{"compound": "BMg16N15Zr32", "space_group": "#166", "system": "no spin", "method": "r2SCAN meta-GGA", "formation energy [eV/atom]": -0.9}
{"compound": "Sc-Hf-Rh compound ScHf4Rh5", "space_group": "#123", "system": "(110) face, 6.9 Å film", "method": "HSE06 hybrid DFT", "calculated band-gap energy [eV]": 0.0}
{"compound": "calcium gallium oxide CaGa4O7", "space_group": "#15", "method": "r2SCAN meta-GGA", "average phonon frequency of the Ca atoms [cm⁻¹]": 220, "average phonon frequency of the Ga atoms [cm⁻¹]": 252, "average phonon frequency of the O atoms [cm⁻¹]": 467}
{"compound": "magnesium orthovanadate", "space_group": "#64", "method": "r²SCAN0", "formation energy [eV/atom]": -2.9}
{"compound": "wurtz-stannite CZSiS", "method": "r²SCAN+SOC", "Seebeck coefficient at zero doping and T = 900 K [μV K⁻¹]": -707}
{"compound": "BrFORa2", "space_group": "#156", "method": "r²SCAN+rVV10", "conduction-band effective mass [m0]": 0.36}
{"compound": "YVCu2Te4", "space_group": "P2/m", "method": "r2SCAN meta-GGA", "lowest ω_opt(Γ) (< 0 if imaginary) [cm⁻¹]": 37.25}
{"compound": "epsilon-silver vanadium oxide", "system": "Ag vacancy, in equilibrium with the phases into which the crystal would decompose", "method": "r²SCAN with HSE06 band edges", "remark": "further charges may be stable", "defect formation energy at mid-gap [eV]": 1.38}
{"compound": "rubidium copper vanadium telluride Rb2Cu2VTe4", "space_group": "#21", "method": "r²SCAN+rVV10", "density of states at the Fermi energy [per eV per atom]": 0.28}
{"compound": "TiNbCu4", "space_group": "Immm", "method": "r2SCAN meta-GGA", "phonon energy at which the cumulative resistivity at 77 K reaches 50% of its total [meV]": 18}
{"compound": "LaTaO4(001) on La3TaO7(001)", "method": "r²SCAN+rVV10", "work of separation [J/m^2]": 1.90, "minimum interfacial distance [Å]": 1.93, "interface dipole barrier [eV]": 1.10}
{"compound": "titanium ruthenium boride TiRu3B2", "space_group": "#26", "method": "r2SCAN meta-GGA", "volumetric mass density [g/cc]": 9.18, "formation energy ΔE_cp relative to the most competing phases [meV atom⁻¹]": 69, "cohesive energy of the solid [eV/atom]": 6.48, "D(E_F) [per eV per atom]": 0.60}
{"compound": "La-Al-Sn compound La2Al3Sn3", "space_group": "#47", "method": "r2SCAN meta-GGA", "elastic modulus c44 [GPa]": 34.3, "elastic modulus c55 [GPa]": 33.7, "elastic modulus c66 [GPa]": 36.9}
{"compound": "magnesium mercury selenide MgHgSe2", "space_group": "#31", "system": "holes", "method": "HSE06+SOC", "highest power factor normalised by the relaxation time at room temperature [×10¹⁰ W/(m K² s)]": 4.5, "highest power factor normalised by the relaxation time at 600 K [×10¹⁰ W/(m K² s)]": 12, "highest power factor normalised by the relaxation time at 900 K [×10¹⁰ W/(m K² s)]": 23}
{"compound": "GaN2PZr4", "space_group": "#187", "method": "r2SCAN meta-GGA", "volume-normalized absorption cross section of a small nanosphere in water (400–700 nm) [μm²/μm³]": 14, "volume-normalized absorption cross section of a small nanosphere in water (700–1350 nm) [μm²/μm³]": 5.0}
{"compound": "copper indium aluminum selenide Cu2InAlSe4", "space_group": "#82", "system": "at 300 K", "method": "r2SCAN meta-GGA", "percentage ratio of third-order to harmonic forces under classical thermal sampling": 21, "% of heat-carrying phonon scattering from 4ph processes": 17, "coherence contribution to lattice thermal conductivity in percent": 2}
{"compound": "Ta-W-Cr compound TaWCr2", "space_group": "#225", "system": "(110) face, 8.6 Å film", "method": "HSE06 hybrid DFT", "DOS within ~0.2 eV of E_F [states/eV per atom]": 0.637}
{"compound": "lanthanum platinum arsenide LaPt3As", "space_group": "#107", "method": "r2SCAN meta-GGA", "reflectivity for light of wavelength 450 nm [%]": 45, "reflectivity for light of wavelength 550 nm [%]": 48, "reflectivity for light of wavelength 633 nm [%]": 41, "reflectivity for light of wavelength 650 nm [%]": 46}
{"compound": "Cd4Al6MoO16", "space_group": "I-43m", "method": "r2SCAN meta-GGA", "remark": "signs depend on the cell's orientation", "bare electronic contribution to r41 [pm/V]": -0.29}
{"compound": "Sc-In-Al compound Sc2InAl2", "space_group": "#65", "method": "r²SCAN, at 300 K with vibrations", "vibrationally corrected r²SCAN volume at room temperature [A^3/atom]": 20.11}
{"compound": "magnesium titanium nitride Mg2TiN2", "space_group": "#164", "system": "spin-orbit: if heavy", "method": "r2SCAN meta-GGA", "logarithmically averaged phonon energy ħω_log [meV]": 38.4, "intrinsic London penetration depth from r²SCAN, with any correction for spin-orbit coupling [nm]": 55, "ξ_clean (r²SCAN, incl. spin-orbit coupling correction, if any) [nm]": 1676, "λ⟨ω²⟩ (r2SCAN, with any SOC correction) [meV²]": 805}
{"compound": "CaFN", "space_group": "#12", "method": "r2SCAN meta-GGA", "maximum local magnetic moment [μ_B]": 0.27, "spontaneous magnetization [T]": 0.00, "abs(P(E_F)) [%]": 0.00, "energetic preference for ferromagnetism over the lowest-lying alternative ordering [meV per magnetic atom]": -51}
{"compound": "Li-Mg-Rh compound LiMg6Rh", "space_group": "#139", "method": "r2SCAN meta-GGA", "magnetic moment [μB/atom]": 0.0}
{"compound": "AsBe2P3Si2", "space_group": "#5", "system": "B on the P site", "method": "r²SCAN, against HSE06's band edges", "acceptor level above the VBM [eV]": 0.77, "depth ΔE of the deepest defect level from the closer of E_c and E_v [eV]": 0.77}